Compound & Space group & Functional & Reflectance at a wavelength of 450 nm [%] & Reflectance at a wavelength of 550 nm [%] & Reflectance at a wavelength of 633 nm [%] & Reflectance at a wavelength of 650 nm [%] \\
\hline
hexagonal Zr5Sn3P & P63/mcm & DFT-r2SCAN & 46 & 50 & 52 & 52 \\
tetragonal Ba2CaAg2 & P4/mbm & DFT-r2SCAN & 42 & 52 & 65 & 66 \\
trigonal TaNb3C2As2 & P3m1 & DFT-r2SCAN & 45 & 52 & 56 & 56 \\
tetragonal YV2Co2 & I4/mmm & DFT-r2SCAN & 58 & 53 & 54 & 55 \\